Na2TlAs5S9 (#1) by r²SCAN+rVV10 -> magnetic moment per formula unit 0.00 μB
spinel ZnIn2O4 (Fd-3m) by r²SCAN+rVV10 -> magnetic moment per formula unit 0.00 μB
Ra2CoNi4Si4 (C2/m) by r2SCAN (remark: the magnetic order is undecided) -> net magnetic moment 0.52 μB/formula unit
CaMnF6 (#148) by r2SCAN (remark: the magnetic order is undecided) -> magnetic moment 3.00 μB per formula unit
Mn3SnGe2 (#191) by rSCAN (remark: other calculations of this phase find no net moment) -> net moment 6.62 μB per formula unit
BaSc7As4S4 (Pmmm) by r2SCAN -> net moment per formula unit 0.00 μB
Rh7Co (#225) by PBEsol (remark: not the ground state) -> total magnetic moment 3.10 μB/formula unit
LiSrBi2Br (P4/nmm) by PBEsol -> net magnetic moment 0.00 μB per formula unit
ScCrC2 (#194) by LDA -> total spin moment 0.00 μB per formula unit
Y3CoAlS7 (#173) by HLE16 (remark: other calculations of this phase find no net moment) -> net magnetic moment 3.0 μB/formula unit
GaTaMo2Te3 (P21/m) by r²SCAN+rVV10 -> net moment 0.00 μB/formula unit
A15 Cr3Ir by r²SCANh -> net moment per formula unit 0.27 μB
YGa (#63) by r2SCAN -> net magnetic moment 0.3 μB per formula unit
CrAu4 (#87) by r2SCAN -> net magnetic moment 0.00 μB/formula unit
defect chalcopyrite HgAl2Te4 by HSEsol -> magnetic moment 0.00 μB per formula unit
GaAlSe2 (#160) by r²SCAN+rVV10 -> total magnetic moment per formula unit 0.00 μB